Computed values

When ordered SI₀.₅Cl₀.₅ in P1̄ is calculated with r2SCAN+rVV10, the unit-cell volume is 248.4 Å³ and the number of atoms in the cell is 8.

We ran r²SCAN on B12 Lu1 in Fm3̄m and found that its unit-cell volume (Z = 4) is 412.3 Å³.